Crystal, Space group, Functional, Result
Rb₂Np₂O₇, Imma, DFT (r2SCAN), m_e* along b 2.6 m_0; m_e* along a 4.1 m_0; electron effective mass along the c axis 5.2 m_0
Cs₃BiV₂O₈, P3̄m1, DFT (r2SCAN), electron effective mass in the ab plane 4.8 m_0; electron effective mass along the c axis 33 m_0
Cu2MgSiTe4, I-42m, r2SCAN+rVV10, electron effective mass in the ab plane 0.34 m_0; electron effective mass along the c axis 0.57 m_0
CaBeAsF, P4/nmm, DFT (r2SCAN), electron effective mass in the ab plane 0.29 m_0; electron effective mass along the c axis 2.5 m_0
C₁₄H₁₈Cl₂N₆O₆Pd, P1̄, r2SCAN+rVV10, effective electron mass along a direction 9° from [010] 5.9 m_0; m_e* (12° from a*) 12 m_0; electron effective mass m_e* at 17° from c 32 m_0
Ba₄YU₃O₁₂, C2/m, r2SCAN+U, electron mass 12° off the ab-plane normal 3.4 m_0; m_e* along b 4.0 m_0; electron m* at 12° relative to the a axis 19 m_0
RbCoZrS₃, P2₁/m, DFT (r2SCAN), m_e* along b 0.37 m_0; m_e* (15° from a*) 1.0 m_0; electron effective mass m_e* at 15° from c 3.2 m_0
Cs2RbHfOF5, I4mm, DFT (r2SCAN), electron effective mass in the ab plane 0.51 m_0; electron effective mass along the c axis 0.44 m_0
Na₃InSb₂, P2₁/c, r2SCAN+rVV10, m_e* along b 0.39 m_0; electron m* at 15° relative to the a axis 0.48 m_0; electron mass 15° off the ab-plane normal 0.87 m_0
Sr7NbSi2N9, P21/m, DFT (r2SCAN), m_e* along b 0.38 m_0; conduction-band effective mass at 10° from [101̄] 0.84 m_0; m_e* (24° from a*) 2.4 m_0
RbPdUS₃, Cmcm, r2SCAN+rVV10, m_e* along a 2.8 m_0; m_e* along b 24 m_0; electron effective mass along the c axis 27 m_0
HoYO₂Te, P2₁/m, DFT (r2SCAN), conduction-band effective mass at 11° from [101̄] 0.43 m_0; m_e* along b 0.87 m_0; conduction-band effective mass at 19° from [101] 0.99 m_0
AgCu₃S₂, Ibam, DFT (r2SCAN), electron effective mass along the c axis 0.17 m_0; m_e* along a 0.21 m_0; m_e* along b 0.73 m_0
K3PdH3, P42/mnm, DFT (r2SCAN), electron effective mass in the ab plane 1.5 m_0; electron effective mass along the c axis 0.34 m_0
Rb₄MgCdPb₂, C2/m, DFT (r2SCAN), electron effective mass m_e* at 13° from c 0.16 m_0; m_e* along b 0.20 m_0; m_e* (13° from a*) 0.39 m_0
NiAl2Cl8, C2/c, r2SCAN+U+rVV10, m_e* along b 17 m_0